First-principles data

crystal & theory & remark & result \\
\hline
amorphous Si0.58C0.19H0.16O0.07 (mass density 2.292 g cm⁻³) & r²SCAN+rVV10 & a learned potential made the glass & ⟨Z*⟩ of C -2.82 e; ⟨Z*⟩ of H -0.60 e; ⟨Z*⟩ of O -2.45 e; ⟨Z*⟩ of Si 1.39 e \\
amorphous Si58Al24Sr11B7 oxide & r²SCAN+rVV10 & a learned potential made the glass & ⟨Z*⟩ of Al 2.66 e; ⟨Z*⟩ of B 2.06 e; ⟨Z*⟩ of O -1.65 e; ⟨Z*⟩ of Si 3.15 e; ⟨Z*⟩ of Sr 2.43 e \\
amorphous hafnium zirconium oxide (Zr/(Hf+Zr) = 0.13) & r²SCAN+rVV10 & a learned potential made the glass & ⟨Z*⟩ of Hf 5.00 e; ⟨Z*⟩ of O -2.50 e; ⟨Z*⟩ of Zr 5.15 e \\
amorphous Al0.76B0.18Si0.06O1.53 & r²SCAN+rVV10 & a learned potential made the glass & ⟨Z*⟩ of Al 2.78 e; ⟨Z*⟩ of B 2.26 e; ⟨Z*⟩ of O -1.77 e; ⟨Z*⟩ of Si 3.20 e \\
amorphous As16Se84 & r²SCAN+rVV10 & a learned potential made the glass & ⟨Z*⟩ of As 1.60 e; ⟨Z*⟩ of Se -0.30 e \\
amorphous Si69P21Sr10 oxide & r²SCAN+rVV10 & a learned potential made the glass; the cells have voids & ⟨Z*⟩ of O -1.60 e; ⟨Z*⟩ of P 3.39 e; ⟨Z*⟩ of Si 3.24 e; ⟨Z*⟩ of Sr 2.46 e \\
amorphous Si0.53Zr0.21La0.14P0.12O1.99 & r²SCAN+rVV10 & a learned potential made the glass & ⟨Z*⟩ of La 4.02 e; ⟨Z*⟩ of O -1.90 e; ⟨Z*⟩ of P 3.70 e; ⟨Z*⟩ of Si 3.40 e; ⟨Z*⟩ of Zr 4.63 e \\
amorphous Sb19Ge12Se41Te28 & r²SCAN+rVV10 & a learned potential made the glass & ⟨Z*⟩ of Ge 2.50 e; ⟨Z*⟩ of Sb 3.00 e; ⟨Z*⟩ of Se -1.72 e; ⟨Z*⟩ of Te -0.52 e \\
amorphous hafnium zirconium oxide (Zr/(Hf+Zr) = 0.07) & r²SCAN+rVV10 & a learned potential made the glass & ⟨Z*⟩ of Hf 5.00 e; ⟨Z*⟩ of O -2.51 e; ⟨Z*⟩ of Zr 5.09 e \\
amorphous Zn0.52Ga0.38Si0.1O1.29 & r²SCAN+rVV10 & a learned potential made the glass & ⟨Z*⟩ of Ga 2.86 e; ⟨Z*⟩ of O -1.94 e; ⟨Z*⟩ of Si 3.20 e; ⟨Z*⟩ of Zn 2.12 e \\
amorphous silicon aluminum oxynitride (Al/(Si+Al) = 0.13, N/(N+O) = 0.22) & r²SCAN+rVV10 & a learned potential made the glass & ⟨Z*⟩ of Al 2.64 e; ⟨Z*⟩ of N -2.05 e; ⟨Z*⟩ of O -1.72 e; ⟨Z*⟩ of Si 3.18 e \\
amorphous La54Ti46 oxide & r²SCAN+rVV10 & a learned potential made the glass & ⟨Z*⟩ of La 4.27 e; ⟨Z*⟩ of O -2.52 e; ⟨Z*⟩ of Ti 4.45 e \\
amorphous Ge23Te40Se37 & r²SCAN+rVV10 & a learned potential made the glass & ⟨Z*⟩ of Ge 2.38 e; ⟨Z*⟩ of Se -1.42 e; ⟨Z*⟩ of Te -0.05 e \\
amorphous La0.6Ti0.25Zr0.1Si0.05O1.7 & r²SCAN+rVV10 & a learned potential made the glass & ⟨Z*⟩ of La 4.21 e; ⟨Z*⟩ of O -2.52 e; ⟨Z*⟩ of Si 3.26 e; ⟨Z*⟩ of Ti 4.45 e; ⟨Z*⟩ of Zr 4.93 e \\
amorphous B53Mg47 oxynitride with 32% N & r²SCAN+rVV10 & a learned potential made the glass & ⟨Z*⟩ of B 1.94 e; ⟨Z*⟩ of Mg 2.03 e; ⟨Z*⟩ of N -1.99 e; ⟨Z*⟩ of O -1.74 e \\
amorphous Zn0.74Si0.26O1.26 & r²SCAN+rVV10 & a learned potential made the glass & ⟨Z*⟩ of O -1.86 e; ⟨Z*⟩ of Si 3.15 e; ⟨Z*⟩ of Zn 2.06 e \\
amorphous Se0.59Ge0.25Sb0.16 & r²SCAN+rVV10 & a learned potential made the glass & ⟨Z*⟩ of Ge 2.37 e; ⟨Z*⟩ of Sb 2.53 e; ⟨Z*⟩ of Se -1.70 e \\
amorphous Zr0.47Si0.29Y0.24O1.88 & r²SCAN+rVV10 & a learned potential made the glass & ⟨Z*⟩ of O -2.25 e; ⟨Z*⟩ of Si 3.48 e; ⟨Z*⟩ of Y 3.85 e; ⟨Z*⟩ of Zr 4.87 e \\
amorphous InZnOx (In:Zn = 78:22) & r²SCAN+rVV10 & a learned potential made the glass & ⟨Z*⟩ of In 3.25 e; ⟨Z*⟩ of O -2.16 e; ⟨Z*⟩ of Zn 2.14 e \\
amorphous Ge23In5Te72 & r²SCAN+rVV10 & a learned potential made the glass & ⟨Z*⟩ of Ge 2.10 e; ⟨Z*⟩ of In 2.99 e; ⟨Z*⟩ of Te -0.86 e \\
amorphous Hf0.69Sr0.31O1.69 & r²SCAN+rVV10 & a learned potential made the glass & ⟨Z*⟩ of Hf 4.67 e; ⟨Z*⟩ of O -2.38 e; ⟨Z*⟩ of Sr 2.57 e \\
amorphous Hf0.58Ti0.21Si0.11Y0.1O1.95 & r²SCAN+rVV10 & a learned potential made the glass & ⟨Z*⟩ of Hf 4.99 e; ⟨Z*⟩ of O -2.39 e; ⟨Z*⟩ of Si 3.64 e; ⟨Z*⟩ of Ti 4.61 e; ⟨Z*⟩ of Y 4.00 e \\
amorphous Al0.41Hf0.34Si0.25O1.79 & r²SCAN+rVV10 & a learned potential made the glass & ⟨Z*⟩ of Al 2.88 e; ⟨Z*⟩ of Hf 4.59 e; ⟨Z*⟩ of O -2.00 e; ⟨Z*⟩ of Si 3.39 e \\